First-principles data

tetragonal NiMo2O6 [No. 136] / r2SCAN+U / cell volume (Z = 2) 197.5 Å³ / volume per atom 10.97 Å³
trigonal BaLuO6Cl [No. 149] / MACE-MPA-0 (machine-learned potential) / volume of the conventional unit cell (9 atoms) 151.5 Å³
cubic Pt3CuGa8 [No. 221] / DFT (r2SCAN) / unit-cell volume 203.6 Å³ / number of atoms in the cell 12
hexagonal HfBe3B2 [No. 191] / DFT (r2SCAN) / unit cell volume 54.06 Å³ / number of atoms in the cell 6
trigonal MgZnO2 [No. 156] / r2SCAN+D4 / volume of the conventional unit cell 46.92 Å³ / number of formula units Z 1
monoclinic Tl2YAgTe3 [No. 11] / r2SCAN+rVV10 / conventional cell volume (Z = 2) 443.2 Å³
rhombohedral BeHg3S3Se [No. 160] / RPBE / volume of the unit cell (hexagonal axes) 611.6 Å³ / number of atoms in the cell 24
Ruddlesden–Popper Ba3Zr2O7 / rigid-ion Morse (force field) / cell volume (Z = 2) 386.5 Å³
alpha-ThSi2 / r2SCAN+rVV10 / volume of the unit cell 244.4 Å³ / number of atoms in the cell 12
rhombohedral Rb6MnI8 [No. 148] / r2SCAN+U+rVV10 / volume of the unit cell (hexagonal axes, Z = 3) 1995 Å³
orthorhombic Hf3Si [No. 59] / DFT (PBEsol) / conventional cell volume (8 atoms) 150.4 Å³ / volume per atom 18.80 Å³
cubic Hf3MoCN3 [No. 221] / DFT (PBEsol) / cell volume V 90.04 Å³ / number of formula units Z 1 / volume per atom 11.26 Å³
cubic ordered KBr0.75Cl0.25 [No. 229] / DFT (PBE) / unit-cell volume 508.4 Å³ / number of atoms in the cell 16
tetragonal AcCdSbO [No. 129] / DFT (r2SCAN) / cell volume 196.8 Å³ / number of formula units Z 2 / volume per atom 24.60 Å³
Mo3B4 [Immm] / DFT (PBEsol) / conventional cell volume 132.8 Å³ / number of atoms in the cell 14 / volume per atom 9.487 Å³
monoclinic Cs2AuCuO2 [No. 12] / MACE-MPA-0 (machine-learned potential) / volume of the conventional unit cell 349.1 Å³ / number of formula units Z 2 / volume per atom 29.09 Å³